triclinic AuFe2RbCl8 (P-1, no. 2) was studied in HSE06 hybrid DFT, where its magnitude of the largest Fe magnetic moment within atomic spheres equals 3.91 Bohr magnetons and its magnitude of the largest Cl magnetic moment within atomic spheres equals 0.16 Bohr magnetons.
orthorhombic CoTlCl3 (Pbca, no. 61) was studied in HSE06 hybrid DFT, where its magnitude of the largest Co magnetic moment within atomic spheres equals 2.67 Bohr magnetons.
Within HSE06 hybrid DFT, Cs3Cu2HgCl9 (P-3m1) is found to have a magnitude of the largest Cu magnetic moment within atomic spheres of 0.68 Bohr magnetons.
Within HSE06 hybrid DFT, monoclinic Mn2NiNa2O6 (C2/m, no. 12) is found to have a magnitude of the largest Mn magnetic moment within atomic spheres of 2.69 Bohr magnetons and a magnitude of the largest Ni magnetic moment within atomic spheres of 1.66 Bohr magnetons.